First-principles data

MnRhPdAs in P4/nmm was studied in r²SCAN, where its unit-cell volume (8 atoms) equals 117.9 Å³.